Simulation summary

We ran PBEsol+D3 on Ga3AlP2Sb2 (Amm2) and found that its unit cell volume is 387.3 Å³ and its number of atoms in the cell is 16. We ran rigid-ion Morse (force field) on zinc metagermanate (ZnGeO3) (Amm2, no. 38) and found that its unit cell volume (Z = 2) is 139.8 Å³ and its volume per atom is 13.98 Å³.